compound  symmetry  theory  remark  net magnetization [μB/atom]
CaFe₂In₉  P6/mmm, no. 191  r2SCAN  -  0.00
La₂EuB₁₀O₁₉  C2, no. 5  r2SCAN  -  0.22
Cr₃FeAs₄  P2/m, no. 10  r2SCAN  -  0.81
BaCaTaN3  P21  r2SCAN  -  0.00
Ag₃HgF₇  Cm, no. 8  r2SCAN  -  0.00
Zn₃₅MoO₃₆  Cm, no. 8  r2SCAN  -  0.04
LiBa₂Fe₂N₃  C2/c, no. 15  r2SCAN  -  0.00
TiBr2  P-3m1  r2SCANh  in its own antiferromagnetic order  0.00